Computed values

At the r2SCAN+rVV10 level, Mn3(PO4)2 (space group P21/c) shows a cell volume V (26 atoms) of 312.3 Å³ and a volume per atom of 12.01 Å³.

At the vdW-DF-C09 level, Ru$_2$Al$_3$ (space group I4/mmm) shows a unit-cell volume (Z = 2) of 137.1 Å³.

At the AM05 level, Hf3GeO8 (space group I-42m) shows a unit cell volume (Z = 2) of 254.7 Å³.

At the DFT (PBEsol) level, AuLi (space group P63/mmc) (remark: doubtful) shows a unit cell volume (Z = 2) of 71.82 Å³.

At the DFT (r2SCAN) level, Y5Mg4Ru (space group P4/mmm) shows a volume of the unit cell (10 atoms) of 259.1 Å³.

According to r2SCAN+SOC, Cu$_4$SiP (space group R$\bar{3}$m) has a unit-cell volume (hexagonal axes, 18 atoms) of 244.6 Å³.

At the rev-vdW-DF2 level, ZrSnSe$_2$Te$_2$ (space group P$\bar{3}$m1) shows a unit cell volume (Z = 2) of 342.9 Å³.

According to DFT (r2SCAN), Sc$_2$Ir$_3$In (space group P$\bar{3}$m1) has a unit-cell volume of 198.4 Å³, a number of formula units Z of 2 and a volume per atom of 16.53 Å³.

According to DFT (PBEsol), ZrRu$_6$Si$_5$ (space group Cmmm) has a conventional cell volume (24 atoms) of 313.1 Å³ and a volume per atom of 13.05 Å³.

According to HSEsol, Y$_2$Ru$_2$Zn (space group Immm) has a volume of the conventional unit cell of 192.3 Å³ and a number of formula units Z of 2.

According to OFR2, PbTa$_2$V$_2$O$_{11}$ (space group R$\bar{3}$m) has a unit cell volume (hexagonal axes, Z = 3) of 720.6 Å³.

At the PBE+U level, Eu$_3$Pd$_3$Bi$_4$ (space group I$\bar{4}$3d) shows a volume of the conventional unit cell (40 atoms) of 1113 Å³ and a volume per atom of 27.82 Å³.